{"formula": "GeOSSr", "sg": "Pbcm, no. 57", "case": "600 K", "xc": "r²SCAN", "κ_L,a [W m-1 K-1]": 1.2, "κ_ph ∥ b [W m-1 K-1]": 1.9, "κ_L,c [W m-1 K-1]": 4.7}
{"formula": "BaMo2O9Te", "sg": "P2_1, no. 4", "case": "300 K", "xc": "r²SCAN", "phononic part of the thermal conductivity [W m-1 K-1]": 1.0, "κ_L (isotopically pure) [W m-1 K-1]": 1.0, "κ_lat (grain size 100 nm) [W m-1 K-1]": 0.93, "lattice thermal diffusivity [mm²/s]": 0.46, "isochoric heat capacity per unit volume [MJ/(m³ K)]": 2.20, "anharmonic phonon line width in % of frequency (heat-capacity-weighted average)": 3.8}
{"formula": "CaGeS2", "sg": "Pmc2_1, no. 26", "case": "600 K", "xc": "r²SCAN", "phononic part of the thermal conductivity [W m-1 K-1]": 1.4, "κ_L (isotopically pure) [W m-1 K-1]": 1.4, "κ_lat (grain size 100 nm) [W m-1 K-1]": 1.3, "lattice thermal diffusivity [mm²/s]": 0.71, "isochoric heat capacity per unit volume [MJ/(m³ K)]": 1.92, "anharmonic phonon line width in % of frequency (heat-capacity-weighted average)": 6.8}
{"formula": "AlGeP", "sg": "P3m1, no. 156", "case": "300 K", "xc": "r²SCAN", "κ_L,a [W m-1 K-1]": 55, "κ_ph ∥ b [W m-1 K-1]": 55, "κ_L,c [W m-1 K-1]": 31}
{"formula": "HgIn4As4Se", "sg": "R3m", "case": "at 300 K", "xc": "r²SCAN+rVV10", "κ_L,a [W m-1 K-1]": 3.6, "κ_ph ∥ b [W m-1 K-1]": 3.6, "κ_L,c [W m-1 K-1]": 1.3}
{"formula": "Br2NbS2", "sg": "P-1, no. 2", "case": "600 K", "xc": "r²SCAN+rVV10", "κ_L,a [W m-1 K-1]": 3.6, "κ_ph ∥ b [W m-1 K-1]": 3.5, "κ_L,c [W m-1 K-1]": 0.99}
{"formula": "CsFO3U", "sg": "P2_1/m, no. 11", "case": "300 K", "xc": "r²SCAN", "κ_L,a [W m-1 K-1]": 1.1, "κ_ph ∥ b [W m-1 K-1]": 2.7, "κ_L,c [W m-1 K-1]": 0.82}
{"formula": "Ba2CaSe4Sr", "sg": "P2/m, no. 10", "case": "300 K", "xc": "r²SCAN+rVV10", "phononic part of the thermal conductivity [W m-1 K-1]": 4.7, "κ_L (isotopically pure) [W m-1 K-1]": 4.8, "κ_lat (grain size 100 nm) [W m-1 K-1]": 3.0, "lattice thermal diffusivity [mm²/s]": 3.8, "isochoric heat capacity per unit volume [MJ/(m³ K)]": 1.26, "anharmonic phonon line width in % of frequency (heat-capacity-weighted average)": 1.1}
{"formula": "CrInO6Sb", "sg": "P4_2nm, no. 102", "case": "300 K", "xc": "r²SCAN+U", "phononic part of the thermal conductivity [W m-1 K-1]": 13, "κ_L (isotopically pure) [W m-1 K-1]": 13, "κ_lat (grain size 100 nm) [W m-1 K-1]": 8.0, "lattice thermal diffusivity [mm²/s]": 4.8, "isochoric heat capacity per unit volume [MJ/(m³ K)]": 2.73, "anharmonic phonon line width in % of frequency (heat-capacity-weighted average)": 1.5}
{"formula": "O6Se2Si", "sg": "P2_1/c, no. 14", "case": "600 K", "xc": "r²SCAN", "phononic part of the thermal conductivity [W m-1 K-1]": 6.0, "κ_L (isotopically pure) [W m-1 K-1]": 6.0, "κ_lat (grain size 100 nm) [W m-1 K-1]": 4.5, "lattice thermal diffusivity [mm²/s]": 2.1, "isochoric heat capacity per unit volume [MJ/(m³ K)]": 2.81, "anharmonic phonon line width in % of frequency (heat-capacity-weighted average)": 2.7}
{"formula": "In3Sc3Se8Zr", "sg": "R-3m, no. 166", "case": "300 K", "xc": "r²SCAN+rVV10", "κ_L,a [W m-1 K-1]": 1.2, "κ_ph ∥ b [W m-1 K-1]": 1.2, "κ_L,c [W m-1 K-1]": 0.41}
{"formula": "Br2V", "sg": "P-3m1, no. 164", "case": "600 K", "xc": "r²SCAN+U+rVV10", "phononic part of the thermal conductivity [W m-1 K-1]": 4.2, "κ_L (isotopically pure) [W m-1 K-1]": 4.2, "κ_lat (grain size 100 nm) [W m-1 K-1]": 3.4, "lattice thermal diffusivity [mm²/s]": 2.6, "isochoric heat capacity per unit volume [MJ/(m³ K)]": 1.60, "anharmonic phonon line width in % of frequency (heat-capacity-weighted average)": 2.1}
{"formula": "Zr3N4", "sg": "Fd-3m", "case": "at 600 K", "xc": "r²SCAN", "phononic part of the thermal conductivity [W m-1 K-1]": 4.5, "κ_L (isotopically pure) [W m-1 K-1]": 4.5, "κ_lat (grain size 100 nm) [W m-1 K-1]": 3.3, "lattice thermal diffusivity [mm²/s]": 1.6, "isochoric heat capacity per unit volume [MJ/(m³ K)]": 2.82, "anharmonic phonon line width in % of frequency (heat-capacity-weighted average)": 6.8}
{"formula": "alpha-Ga4GeO8", "case": "300 K", "xc": "r²SCAN", "κ_L,a [W m-1 K-1]": 9.3, "κ_ph ∥ b [W m-1 K-1]": 23, "κ_L,c [W m-1 K-1]": 12}
{"formula": "GaO6PdTe", "sg": "C2/c, no. 15", "case": "600 K", "xc": "r²SCAN", "κ_L,a [W m-1 K-1]": 6.3, "κ_ph ∥ b [W m-1 K-1]": 6.2, "κ_L,c [W m-1 K-1]": 5.1}
{"formula": "GaO4ScZn", "sg": "Imma, no. 74", "case": "300 K", "xc": "r²SCAN", "phononic part of the thermal conductivity [W m-1 K-1]": 13, "κ_L (isotopically pure) [W m-1 K-1]": 13, "κ_lat (grain size 100 nm) [W m-1 K-1]": 6.6, "lattice thermal diffusivity [mm²/s]": 4.6, "isochoric heat capacity per unit volume [MJ/(m³ K)]": 2.88, "anharmonic phonon line width in % of frequency (heat-capacity-weighted average)": 2.2}
{"formula": "Li3O4V", "sg": "Pnma, no. 62", "case": "300 K", "xc": "r²SCAN", "phononic part of the thermal conductivity [W m-1 K-1]": 12, "κ_L (isotopically pure) [W m-1 K-1]": 12, "κ_lat (grain size 100 nm) [W m-1 K-1]": 7.4, "lattice thermal diffusivity [mm²/s]": 4.5, "isochoric heat capacity per unit volume [MJ/(m³ K)]": 2.73, "anharmonic phonon line width in % of frequency (heat-capacity-weighted average)": 1.5}
{"formula": "AlLa3MgSe7", "sg": "P6_3, no. 173", "case": "600 K", "xc": "r²SCAN+rVV10", "phononic part of the thermal conductivity [W m-1 K-1]": 0.83, "κ_L (isotopically pure) [W m-1 K-1]": 0.83, "κ_lat (grain size 100 nm) [W m-1 K-1]": 0.70, "lattice thermal diffusivity [mm²/s]": 0.52, "isochoric heat capacity per unit volume [MJ/(m³ K)]": 1.58, "anharmonic phonon line width in % of frequency (heat-capacity-weighted average)": 3.9}
{"formula": "Mg3CoO4", "sg": "Cmmm", "case": "at 600 K", "xc": "r²SCAN+U", "κ_L,a [W m-1 K-1]": 13, "κ_ph ∥ b [W m-1 K-1]": 12, "κ_L,c [W m-1 K-1]": 14}
{"formula": "Ca3FeN3", "sg": "P6_3/m, no. 176", "case": "300 K", "xc": "r²SCAN", "phononic part of the thermal conductivity [W m-1 K-1]": 6.3, "κ_L (isotopically pure) [W m-1 K-1]": 6.4, "κ_lat (grain size 100 nm) [W m-1 K-1]": 4.0, "lattice thermal diffusivity [mm²/s]": 2.9, "isochoric heat capacity per unit volume [MJ/(m³ K)]": 2.17, "anharmonic phonon line width in % of frequency (heat-capacity-weighted average)": 2.0}
{"formula": "Bi2Sr3", "sg": "R-3, no. 148", "case": "300 K", "xc": "r²SCAN+rVV10", "remark": "metallic, and in good metals electrons carry most of the heat; the lattice part leaves out scattering by electrons, so may be too high", "κ_L,a [W m-1 K-1]": 0.96, "κ_ph ∥ b [W m-1 K-1]": 0.96, "κ_L,c [W m-1 K-1]": 0.95}
{"formula": "La2Se3", "sg": "Pnma, no. 62", "case": "300 K", "xc": "r²SCAN+rVV10", "κ_L,a [W m-1 K-1]": 2.1, "κ_ph ∥ b [W m-1 K-1]": 3.1, "κ_L,c [W m-1 K-1]": 2.0}
{"formula": "MgO6Ti2V", "sg": "R3, no. 146", "case": "600 K", "xc": "r²SCAN+U", "phononic part of the thermal conductivity [W m-1 K-1]": 5.8, "κ_L (isotopically pure) [W m-1 K-1]": 5.9, "κ_lat (grain size 100 nm) [W m-1 K-1]": 4.7, "lattice thermal diffusivity [mm²/s]": 1.6, "isochoric heat capacity per unit volume [MJ/(m³ K)]": 3.71, "anharmonic phonon line width in % of frequency (heat-capacity-weighted average)": 3.0}
{"formula": "CsCrCl3", "sg": "C2/c", "case": "at 300 K", "xc": "r²SCAN+U+rVV10", "phononic part of the thermal conductivity [W m-1 K-1]": 0.80, "κ_L (isotopically pure) [W m-1 K-1]": 0.81, "κ_lat (grain size 100 nm) [W m-1 K-1]": 0.71, "lattice thermal diffusivity [mm²/s]": 0.56, "isochoric heat capacity per unit volume [MJ/(m³ K)]": 1.44, "anharmonic phonon line width in % of frequency (heat-capacity-weighted average)": 5.8}
{"formula": "TaS4", "sg": "C2/c", "case": "at 300 K", "xc": "r²SCAN+rVV10", "κ_L,a [W m-1 K-1]": 14, "κ_ph ∥ b [W m-1 K-1]": 1.1, "κ_L,c [W m-1 K-1]": 1.4}
{"formula": "β-Li3O4P", "case": "600 K", "xc": "r²SCAN", "κ_L,a [W m-1 K-1]": 7.1, "κ_ph ∥ b [W m-1 K-1]": 5.9, "κ_L,c [W m-1 K-1]": 8.8}
{"formula": "LiNbO3-type GeO3Zn", "case": "300 K", "xc": "r²SCAN", "κ_L,a [W m-1 K-1]": 10, "κ_ph ∥ b [W m-1 K-1]": 10, "κ_L,c [W m-1 K-1]": 11}
{"formula": "CsNaTe", "sg": "P4/nmm, no. 129", "case": "300 K", "xc": "r²SCAN+rVV10", "κ_L,a [W m-1 K-1]": 1.5, "κ_ph ∥ b [W m-1 K-1]": 1.5, "κ_L,c [W m-1 K-1]": 0.85}
{"formula": "HRb2SbSn", "sg": "P2_1/m, no. 11", "case": "300 K", "xc": "r²SCAN+rVV10", "phononic part of the thermal conductivity [W m-1 K-1]": 1.0, "κ_L (isotopically pure) [W m-1 K-1]": 1.0, "κ_lat (grain size 100 nm) [W m-1 K-1]": 0.83, "lattice thermal diffusivity [mm²/s]": 0.98, "isochoric heat capacity per unit volume [MJ/(m³ K)]": 1.04, "anharmonic phonon line width in % of frequency (heat-capacity-weighted average)": 4.8}
{"formula": "CCo3", "sg": "Pnma, no. 62", "case": "300 K", "xc": "r²SCAN", "remark": "metallic, and in good metals electrons carry most of the heat; the lattice part leaves out scattering by electrons, so may be too high", "κ_L,a [W m-1 K-1]": 4.6, "κ_ph ∥ b [W m-1 K-1]": 4.8, "κ_L,c [W m-1 K-1]": 3.5}
{"formula": "BaBiClO2", "sg": "Cmcm, no. 63", "case": "300 K", "xc": "r²SCAN", "phononic part of the thermal conductivity [W m-1 K-1]": 3.7, "κ_L (isotopically pure) [W m-1 K-1]": 3.7, "κ_lat (grain size 100 nm) [W m-1 K-1]": 2.8, "lattice thermal diffusivity [mm²/s]": 2.2, "isochoric heat capacity per unit volume [MJ/(m³ K)]": 1.66, "anharmonic phonon line width in % of frequency (heat-capacity-weighted average)": 2.6}
{"formula": "GaNi2S2Se", "sg": "P1, no. 1", "case": "300 K", "xc": "r²SCAN", "κ_L,a [W m-1 K-1]": 3.7, "κ_ph ∥ b [W m-1 K-1]": 3.6, "κ_L,c [W m-1 K-1]": 3.5}